DFT results

r²SCAN predicts that tetragonal BiN₂Th₂ (I4/mmm, No. 139) has an unscreened free-electron (Drude) plasma energy of 4.02 eV, a smallest principal value of unscreened ħω_p of 0.29 eV, a lowest plasmon excitation energy of 1.71 eV, a width of the transparency window above the plasmon of 0.66 eV, a solar absorptivity of the opaque material of 57 % and a visible light transmittance of a 10 nm film of 79 %.

r²SCAN predicts that VAl12 (Im-3) has a largest atom-resolved magnetic moment of 1.26 μB, a magnetization of 0.09 T, a magnitude of the spin polarisation P at the Fermi energy of 42 % and an energetic preference for ferromagnetism over the lowest-lying alternative ordering of 67 meV per magnetic atom.